Computed values

NaGaO2 [Pna21], Si on Ga's site / DD-RSH-CAM / (+1/0) defect level above the top of the valence band: 6.82 eV / (+1/0) defect level below the bottom of the conduction band: 0.13 eV
MgCd3S4 [P-43m], Li on Mg's site / DD-RSH-CAM / (+1/−1) defect level above the top of the valence band: 1.03 eV / (+1/−1) defect level below the bottom of the conduction band: 2.36 eV
Ca5ZnO6 [C2/m], Ni on Zn's site / HSE / (+2/+1) defect level above the top of the valence band: 0.59 eV / (+2/+1) defect level below the bottom of the conduction band: 4.55 eV / (+1/0) defect level above the top of the valence band: 0.75 eV / (+1/0) defect level below the bottom of the conduction band: 4.39 eV / (0/−1) defect level above the top of the valence band: 4.27 eV / (0/−1) defect level below the bottom of the conduction band: 0.88 eV
Li₄P₂Sr [R3̄m, rhombohedral], phosphorus self-interstitial / HSE (remark: further charges may be stable) / (+3/0) defect level above the top of the valence band: 0.34 eV / (+3/0) defect level below the bottom of the conduction band: 1.31 eV / (0/−1) defect level above the top of the valence band: 0.46 eV / (0/−1) defect level below the bottom of the conduction band: 1.20 eV
amorphous Ga₀.₄O₀.₆, fluorine on the oxygen site, mean across sites / HSE (remark: this method failed its lab check; a learned potential made the glass; only 2 of 6 sites gave a value) / (+1/0) defect level above the top of the valence band: 4.34 eV / (+1/0) defect level below the bottom of the conduction band: -0.51 eV / (0/−1) defect level above the top of the valence band: 3.24 eV / (0/−1) defect level below the bottom of the conduction band: 0.59 eV
Ca2ScSbO6 [P21/c], Li on Ca's site / DD-RSH-CAM (remark: further charges may be stable) / (0/−1) defect level above the top of the valence band: 2.03 eV / (0/−1) defect level below the bottom of the conduction band: 5.46 eV
baddeleyite-type hafnium oxide, complex of sulfur on the oxygen site and an interstitial fluorine atom / PBE0 (remark: S_O–F_i(+5) can rearrange into a lower defect; the host may rearrange around S_O–F_i(+5); S_O–F_i(+5) may not be converged; S_O–F_i(+3) can rearrange into a lower defect; S_O–F_i can rearrange into a lower defect; the host may rearrange around S_O–F_i(+3)) / (+5/+3) defect level above the top of the valence band: 1.69 eV
cubic boron arsenide [F4̄3m, cubic], nitrogen on the arsenic site / r2SCAN with HSE06 band edges / (0/−1) defect level above the top of the valence band: 1.64 eV / (0/−1) defect level below the bottom of the conduction band: 0.20 eV
ordered Hf₀.₇₅Ti₀.₂₅O₂ [P1̄, triclinic], aluminum on the titanium site / DD-RSH-CAM / (+1/0) defect level above the top of the valence band: 1.66 eV / (+1/0) defect level below the bottom of the conduction band: 4.25 eV / (0/−1) defect level above the top of the valence band: 1.80 eV / (0/−1) defect level below the bottom of the conduction band: 4.11 eV
spinel MgS₄Y₂ [Fd3̄m, cubic], magnesium self-interstitial / r2SCAN with HSE06 band edges (remark: further charges may be stable) / (+2/+1) defect level above the top of the valence band: 2.69 eV / (+2/+1) defect level below the bottom of the conduction band: 0.09 eV
Ag3AuSeS [I213], interstitial H / r2SCAN with HSE06 band edges / (+1/0) defect level above the top of the valence band: 1.00 eV / (+1/0) defect level below the bottom of the conduction band: 0.01 eV
monoclinic As2Se3 [P21/c], interstitial Cu / HSE / (+1/−1) defect level above the top of the valence band: 1.76 eV / (+1/−1) defect level below the bottom of the conduction band: 0.31 eV
magnesium indium sulfide [Fd3̄m, cubic], interstitial hydrogen atom / DD-RSH-CAM / (+1/−1) defect level above the top of the valence band: 2.64 eV / (+1/−1) defect level below the bottom of the conduction band: 0.68 eV
In2(CN2)3 [R-3c], N on In's site / DD-RSH-CAM (remark: further charges may be stable) / (+2/0) defect level above the top of the valence band: 0.99 eV / (+2/0) defect level below the bottom of the conduction band: 3.70 eV / (0/−1) defect level above the top of the valence band: 2.67 eV / (0/−1) defect level below the bottom of the conduction band: 2.02 eV / (−1/−2) defect level above the top of the valence band: 3.96 eV / (−1/−2) defect level below the bottom of the conduction band: 0.73 eV
alpha-calcium pentafluoroaluminate, interstitial hydrogen atom / r2SCAN with HSE06 band edges / (+1/−1) defect level above the top of the valence band: 6.43 eV / (+1/−1) defect level below the bottom of the conduction band: 3.20 eV
Ag₅S₆Sr₂Y [C2/m, monoclinic], strontium-on-silver antisite, 2a (0, 0, 0) / r2SCAN with HSE06 band edges (remark: further charges may be stable) / (+1/−1) defect level above the top of the valence band: 2.15 eV / (+1/−1) defect level below the bottom of the conduction band: 0.14 eV
rutile SnO2 [P42/mnm], Ga on Sn's site next to a vacancy of O / PBE0 / (+2/+1) defect level above the top of the valence band: 0.49 eV
olivine-type GeMg₂Se₄, selenium-on-germanium antisite / HSE / (−1/−2) defect level above the top of the valence band: 1.91 eV / (−1/−2) defect level below the bottom of the conduction band: 0.51 eV
BeCuGaSe₃ [Cm, monoclinic], interstitial hydrogen atom / r2SCAN with HSE06 band edges / (+1/−1) defect level above the top of the valence band: 0.64 eV / (+1/−1) defect level below the bottom of the conduction band: 1.15 eV
BaSnSi3O9 [P-6c2], Al on Si's site / r2SCAN with HSE06 band edges (remark: further charges may be stable) / (0/−1) defect level above the top of the valence band: 1.94 eV / (0/−1) defect level below the bottom of the conduction band: 3.86 eV
Mg₃MoN₄ [Pmn2₁, orthorhombic], aluminum on the magnesium site, 4b (0.25, 0.33, 0.5) / HSE (remark: further charges may be stable) / (+1/0) defect level above the top of the valence band: 3.62 eV / (+1/0) defect level below the bottom of the conduction band: 0.63 eV
silver zinc phosphate [P2₁/c, monoclinic], oxygen self-interstitial / HSE / (+1/0) defect level above the top of the valence band: 0.72 eV / (+1/0) defect level below the bottom of the conduction band: 2.87 eV / (0/−1) defect level above the top of the valence band: 1.76 eV / (0/−1) defect level below the bottom of the conduction band: 1.83 eV / (−1/−2) defect level above the top of the valence band: 2.88 eV / (−1/−2) defect level below the bottom of the conduction band: 0.71 eV
CaCuSb [P6₃/mmc, hexagonal], oxygen on the antimony site / r2SCAN with HSE06 band edges / (0/−1) defect level above the top of the valence band: 0.01 eV / (0/−1) defect level below the bottom of the conduction band: 0.29 eV / (−1/−2) defect level above the top of the valence band: 0.02 eV / (−1/−2) defect level below the bottom of the conduction band: 0.27 eV / (−2/−3) defect level above the top of the valence band: 0.05 eV / (−2/−3) defect level below the bottom of the conduction band: 0.24 eV
Mg2Cd2TeSe3 [C2], Ni on Mg's site / r2SCAN+rVV10 with HSE06 band edges / (+1/0) defect level above the top of the valence band: 0.43 eV / (+1/0) defect level below the bottom of the conduction band: 1.95 eV / (0/−1) defect level above the top of the valence band: 2.08 eV / (0/−1) defect level below the bottom of the conduction band: 0.30 eV